{"formula": "rhombohedral Bi2GaSe4", "sg": "R-3m", "xc": "optB88-vdW", "net magnetisation per formula unit [Bohr magnetons]": 0.00}